Al1 Mn1 Nb1 in P63/mmc by r²SCAN -> density 6.171 g/cc, mean nearest-neighbour distance 2.627 angstrom, a 4.472 angstrom, lattice constant c 5.433 angstrom, mean distance between the manganese site and the 11 closest atoms 2.789 angstrom
Cu2 Si1 in R-3m by r²SCAN -> density 6.679 g/cc, mean nearest-neighbour distance 2.377 angstrom, a 3.951 angstrom, lattice constant c 17.12 angstrom, average first-shell bond length around the Cu site 2.629 angstrom
silver-tellurium-selenium glass (6 at.% Ag, 87 at.% Te and 7 at.% Se) by r2SCAN+rVV10 (remark: a learned potential made the glass) -> density 5.95 g/cc
Hf3 N40 Nb1 Zn19 Zr16 in Cm by r²SCAN -> density 6.62 g/cc, energy relative to competing phases 36 meV/atom, crystal binding energy relative to isolated atoms 5.35 eV per atom
La2AlI3 in P-3m1 by r²SCAN -> density 4.88 g/cc, energy relative to competing phases 1 meV/atom, crystal binding energy relative to isolated atoms 3.94 eV per atom, electronic DOS g(EF) 0.21 per eV per atom
TiNb2Te4Se2 in R3m by r2SCAN+rVV10 -> density 6.46 g/cc
Ti2VO5 in C2/c by r2SCAN+U -> density 4.40 g/cc, energy relative to competing phases 11 meV/atom
La4 N4 O1 Y1 in C2/m by PBEsol -> density 7.00 g/cc, energy relative to competing phases 17 meV/atom, electronic DOS g(EF) 0.18 per eV per atom
Si37.4Sr3.7O19.4N39.4 glass by r2SCAN+rVV10 (remark: a learned potential made the glass) -> density 3.06 g/cc
Ca2TiO4 in P4122 by r²SCAN -> density 3.37 g/cc, energy relative to competing phases 60 meV/atom, crystal binding energy relative to isolated atoms 6.21 eV per atom
Hf2O3S in P4/nmm by r2SCAN+rVV10 -> density 10.04 g/cc, energy relative to competing phases 51 meV/atom, crystal binding energy relative to isolated atoms 7.47 eV per atom
Au1 Sb2 Y6 in P-62m by r2SCAN+rVV10 -> density 6.48 g/cc
tin(II) thiocyanate in P-1 by r2SCAN+rVV10 -> density 2.86 g/cc, energy relative to competing phases 360 meV/atom, crystal binding energy relative to isolated atoms 4.82 eV per atom
Ge1 Hf2 O8 Ti1 in I-42m by r²SCAN -> density 8.14 g/cc, crystal binding energy relative to isolated atoms 6.77 eV per atom
glassy tungsten-molybdenum (55 at.% W and 45 at.% Mo) by r²SCAN (remark: a learned potential made the glass; some cells are partly ordered) -> density 14.7 g/cc
Co2 Ga1 Y1 in Pmma by r²SCAN -> density 6.96 g/cc
I6 Mg1 Mn2 in P-31m by r2SCAN+U+rVV10 -> density 4.85 g/cc, energy relative to competing phases 0 meV/atom
VCr11Si24 in F222 by r2SCANh -> density 5.19 g/cc, energy relative to competing phases 36 meV/atom
La4AsPBr4 in C2/m by r2SCAN+D3(BJ) -> density 5.097 g/cc, mean nearest-neighbour distance 3.013 angstrom, a 21.43 angstrom, unit cell dimension b 4.286 angstrom, lattice constant c 7.419 angstrom, conventional-cell β 110.3 °
arsenic-tellurium-selenium glass (31 at.% As, 17 at.% Te and 52 at.% Se) by r2SCAN+rVV10 (remark: a learned potential made the glass) -> density 4.69 g/cc
Sc3As2Se in P-3m1 by r2SCAN+rVV10 -> density 4.96 g/cc, energy relative to competing phases 6 meV/atom, crystal binding energy relative to isolated atoms 5.32 eV per atom, electronic DOS g(EF) 0.27 per eV per atom
Al3SbTe3 in Pmm2 by r2SCAN+D4 -> density 4.43 g/cc, energy relative to competing phases 11 meV/atom
Co1 Mg1 in P4/mmm by r²SCAN -> density 4.45 g/cc, energy relative to competing phases 85 meV/atom, crystal binding energy relative to isolated atoms 3.13 eV per atom, electronic DOS g(EF) 0.44 per eV per atom
Hf1 Mo1 O4 in I41/amd by r2SCAN+U -> density 8.98 g/cc, energy relative to competing phases 50 meV/atom
glassy cobalt-tantalum-phosphorus (71 at.% Co, 17 at.% Ta and 12 at.% P) by r²SCAN (remark: a learned potential made the glass) -> density 10.65 g/cc, average number of nearest neighbors per atom 12.4, average nearest-neighbor bond length 2.569 angstrom, formation energy -0.101 eV per atom
Ag2 Au1 Sb1 Te4 in I-42m by r²SCAN -> density 6.613 g/cc, mean nearest-neighbour distance 2.754 angstrom, a 6.404 angstrom, lattice constant c 12.80 angstrom, mean distance between the gold site and the 4 closest atoms 2.736 angstrom
germanium-tellurium-selenium glass (33 at.% Ge, 13 at.% Te and 54 at.% Se) by r2SCAN+rVV10 (remark: a learned potential made the glass) -> density 4.419 g/cc, E 17.622 GPa, average number of nearest neighbors per atom 2.647, average nearest-neighbor bond length 2.432 angstrom, formation energy -0.154 eV per atom
Nb2V4O9 in Pbcn by r2SCAN+U -> density 5.31 g/cc, energy relative to competing phases 6 meV/atom
SrAuF6 in C2/m by r²SCAN -> density 5.81 g/cc
CuHfF2 in P2/c by r²SCAN -> density 8.93 g/cc, energy relative to competing phases 91 meV/atom, crystal binding energy relative to isolated atoms 5.53 eV per atom, electronic DOS g(EF) 0.14 per eV per atom
Cu2 In2 S3 Te1 in C2 by r²SCAN -> density 5.19 g/cc, energy relative to competing phases 29 meV/atom, crystal binding energy relative to isolated atoms 3.50 eV per atom
RhTi4N3 in R-3m by r²SCAN -> density 6.40 g/cc, energy relative to competing phases 50 meV/atom, crystal binding energy relative to isolated atoms 6.44 eV per atom, electronic DOS g(EF) 0.63 per eV per atom